{"compound": "rhombohedral ordered Sc2AgIn0.5Al0.5", "space_group": "R-3m", "system": "(10-10) face, slab thickness = 4.2 Å", "method": "HSE06 hybrid DFT", "theoretical bandgap energy [eV]": 0.00}
{"compound": "Sr3LuRhO6", "space_group": "R-3c", "method": "HSE06 hybrid DFT", "theoretical bandgap energy [eV]": 4.08}
{"compound": "tetragonal ordered Cd0.25Hg0.5Zn0.25S", "space_group": "I-42m", "method": "mBEEF", "theoretical bandgap energy [eV]": 0.96}
{"compound": "rhombohedral ordered TiW0.5Mo0.5C2", "space_group": "R3m", "system": "(11-20) face, slab thickness = 6.1 Å", "method": "DFT-LDA", "theoretical bandgap energy [eV]": 0.00}
{"compound": "CrTa4NbSi6", "space_group": "P2/m", "method": "MS1", "theoretical bandgap energy [eV]": 0.00}
{"compound": "Al2(B3O7)(OH)", "space_group": "Pnma", "method": "HSE06 hybrid DFT", "theoretical bandgap energy [eV]": 7.26}
{"compound": "trigonal ordered Hf0.5Ti2.5C2", "space_group": "P3m1", "method": "r2SCAN+D3(BJ)-ATM", "theoretical bandgap energy [eV]": 0.00}
{"compound": "monoclinic SrAgO2", "space_group": "C2/m", "method": "r2SCAN meta-GGA", "theoretical bandgap energy [eV]": 0.83}
{"compound": "trigonal ordered SnS0.5Se0.5Te", "space_group": "P3m1", "method": "HSEsol", "theoretical bandgap energy [eV]": 0.00}
{"compound": "rhombohedral KCuCl2", "space_group": "R-3m", "method": "DFT-LDA", "theoretical bandgap energy [eV]": 3.12}
{"compound": "Al1.875As0.125O3", "space_group": "R-3c", "system": "disordered solid solution", "method": "HSE06 hybrid DFT", "remark": "The semilocal gap was 0.10 eV narrower at other k-points than at the end members' valleys, so the gap is too wide by about that", "theoretical bandgap energy [eV]": 5.06}
{"compound": "Ge7Si9", "space_group": "P1", "method": "HSE06 hybrid DFT", "theoretical bandgap energy [eV]": 1.03}
{"compound": "KGe(CO3)(PO4)", "space_group": "P21", "method": "HSE06 hybrid DFT", "theoretical bandgap energy [eV]": 6.28}
{"compound": "Ba4PbP", "space_group": "P4/mmm", "method": "HSEsol", "theoretical bandgap energy [eV]": 0.00}
{"compound": "monoclinic Cr2Te4O11", "space_group": "P21/c", "method": "HSE06 hybrid DFT", "theoretical bandgap energy [eV]": 3.70}
{"compound": "monoclinic ordered InTa0.5Nb0.5O4", "space_group": "P2", "system": "biaxial ε∥ = +1.5%, (010) plane", "method": "N12-SX", "theoretical bandgap energy [eV]": 5.01}